Calculated properties

[r²SCAN with HSE06 band edges] tetragonal yttrium oxyfluoride (P4/nmm, No. 129), S incorporated on the F sublattice (S_{F}): zero phonon line (electron capture at charge 0) = 4.90 eV, relaxation energy (electron capture at charge 0) = 1.24 eV, mean phonon energy (electron capture at charge 0) = 51 meV, lower bound on the Huang Rhys factor (electron capture at charge 0) = 24.3, classical barrier to nonradiative capture (electron capture at charge 0) = 2.72 eV, emission peak if radiative (electron capture at charge 0) = 3.67 eV
[MACE-MPA-0 (machine-learned potential)] V5MnCo4 (P4/mmm) (remark: doubtful: it relaxed to a cell whose proportions differ from the given one's by over 8%): elastic constant C11 = 199.9 GPa, elastic constant C12 = 226.2 GPa, elastic constant C13 = 155.5 GPa, elastic constant C33 = 244.2 GPa, elastic constant C44 = 62.93 GPa
[r2SCAN meta-GGA] CSc2Si2W2 (C2/m, No. 12): theoretical band gap = 0.0 eV
[r²SCAN+rVV10] ordered Ba0.8Ca0.2S (R-3m, No. 166): field gradient Vzz (Ca) = 1.22 ×10²¹ V/m², field gradient's asymmetry (Ca) = 0.00, quadrupole coupling size (Ca) = 1.20 MHz, highest NQR line (Ca) = 0.258 MHz
[HSE06 hybrid DFT] BiInTe3 (P21/m): theoretical least direct gap = 0.71 eV, theoretical band gap with spin-orbit coupling = 0.23 eV
[SevenNet-l3i5 (machine-learned potential)] titanium trifluoride (TiF3) (Pm-3m, No. 221): lowest optical phonon at the zone centre (negative if imaginary) = 173.1 cm⁻¹
[r2SCAN meta-GGA] Sr2CaPd6Pt3 (R-3m): plasma frequency = 2.78 eV, rms Fermi velocity = 2.67 ×10⁵ m/s, resistivity times mean free path = 20.3 ×10⁻¹⁶ Ω m², lowest plasma frequency = 2.47 eV, highest plasma frequency = 2.92 eV, resistivity times mean free path along best axis = 18.7 ×10⁻¹⁶ Ω m²
[HSE06 + spin-orbit coupling] I4InLiO12 (P-1, No. 2), p-type carriers: Seebeck coefficient at 300 K (doping 1e+18 per cm³) = 665 μV/K, Seebeck coefficient at 300 K (doping 1e+19 per cm³) = 467 μV/K, Seebeck coefficient at 300 K (doping 1e+20 per cm³) = 272 μV/K, Seebeck coefficient at 300 K (doping 1e+21 per cm³) = 99 μV/K